DFT results

compound	symmetry	functional	result
sulfur	P3₂21, trigonal	HSE06+D3	unit-cell volume 241.7 Å³; number of atoms in the cell 9; volume per atom 26.85 Å³
Ni2Se3O8	C2/c	PBE+U	unit-cell volume 753.5 Å³; number of atoms in the cell 52